Calculated properties

NbSbO4 (space group Pna21), holes by HSE06 + spin-orbit coupling => maximum S²σ/τ at 300 K 11 ×10¹⁰ W/(m K² s), maximum S²σ/τ at 600 K 24 ×10¹⁰ W/(m K² s), maximum S²σ/τ at 900 K 32 ×10¹⁰ W/(m K² s)